Calculated properties

Zr6N6TeS2 (space group P-31m); HSE; conventional cell volume (Z = 1) 228.0 Å³
willemite-II Si3N4 (space group I-43d); PET-OMAD-S+D3(BJ) (machine-learned potential); unit cell volume 265.5 Å³; number of atoms in the cell 28
Al3BP3Sb (space group Pmm2); BEEF-vdW; volume of the unit cell 326.7 Å³; number of atoms in the cell 16
Ba2LuO3(O2) (space group C2/m); r²SCAN; unit cell volume (32 atoms) 522.9 Å³
Ti2IrCo2NiAl2 (space group P-4m2); PET-OMat-S (machine-learned potential); cell volume V 104.7 Å³; number of formula units Z 1
BaCoO3 (space group Pm-3m); r²SCAN; volume of the unit cell (Z = 1) 60.20 Å³
Na4Cd4P2BiSb (space group Pm); PET-MAD-S 1.6 (machine-learned potential); volume of the conventional unit cell 300.4 Å³; number of formula units Z 1
CsVP2 (space group Fd-3m); r²SCAN; conventional cell volume (32 atoms) 1036 Å³; volume per atom 32.38 Å³
antifluorite K2Se (space group Fm-3m); r²SCAN; volume of the unit cell 453.8 Å³; number of formula units Z 4; volume per atom 37.82 Å³
GeH2·NH3·H2O (space group P21/c); r2SCAN+rVV10; cell volume 383.2 Å³; number of formula units Z 4
CoPdGeSi (space group P4mm); PET-OMat-S (machine-learned potential); unit cell volume (Z = 1) 54.81 Å³
Cu7Te (space group Fm-3m); vdW-DF3-opt1; volume of the conventional unit cell 417.7 Å³; number of formula units Z 4
HfTaNbAu (space group F-43m); GGA-PBEsol; conventional cell volume 286.8 Å³; number of atoms in the cell 16; volume per atom 17.92 Å³
Sn3GeSi10 (space group R3m); GGA-PBEsol; volume of the unit cell (hexagonal axes, Z = 3) 964.9 Å³; volume per atom 22.97 Å³
TlCdF3 (space group Pm-3m); r²SCAN; volume of the unit cell 85.70 Å³; number of formula units Z 1
Ba2CuO4 (space group I4/mmm); vdW-DF3-opt2; unit cell volume (Z = 2) 208.5 Å³